First-principles data

| formula | space group | theory | result |
|---|---|---|---|
| tetragonal CaAg₄Ga₂ | P4₂/mnm | DFT-r2SCAN | interband ε2 (3 eV) 7.0; interband ε2 (5 eV) 5.0 |
| Ni3Cu2Ga2 | C2/m | DFT-r2SCAN | interband ε2 (0.5 eV) 51; interband ε2 (0.75 eV) 42; interband ε2 (1 eV) 36; interband ε2 (1.25 eV) 26; interband ε2 (1.5 eV) 21; interband ε2 (2 eV) 15 |
| Ti5Ga2P2 | Cmce | DFT-r2SCAN | interband ε2 (0.5 eV) 53; interband ε2 (0.75 eV) 37; interband ε2 (1 eV) 38; interband ε2 (1.25 eV) 31; interband ε2 (1.5 eV) 24; interband ε2 (2 eV) 20 |
| cubic LaYIn₄ | F-43m | DFT-r2SCAN | interband ε2 (3 eV) 22; interband ε2 (5 eV) 6.1 |
| cubic Ag₄Te₃ | Fd-3m | r2SCAN+rVV10 | interband ε2 (0.5 eV) 43; interband ε2 (0.75 eV) 45; interband ε2 (1 eV) 29; interband ε2 (1.25 eV) 12; interband ε2 (1.5 eV) 13; interband ε2 (2 eV) 0.66 |
| hexagonal Sc₄AlN₂S | P-6m2 | DFT-r2SCAN | interband ε2 (3 eV) 6.2; interband ε2 (5 eV) 7.7 |
| hexagonal V₄AuC₂S | P-6m2 | DFT-r2SCAN | interband ε2 (0.5 eV) 117; interband ε2 (0.75 eV) 53; interband ε2 (1 eV) 54; interband ε2 (1.25 eV) 36; interband ε2 (1.5 eV) 25; interband ε2 (2 eV) 24 |
| tetragonal ZrRhAu | I4mm | DFT-r2SCAN | interband ε2 (3 eV) 28; interband ε2 (5 eV) 11 |